DFT results

r2SCAN meta-GGA gives Rh2Sn6Ge (Pcca) a unit cell volume of 795.2 Å³ and a number of formula units Z of 4.
r2SCAN meta-GGA predicts that AgZn8 (I4/mmm) has a unit cell volume of 261.5 Å³ and a number of formula units Z of 2.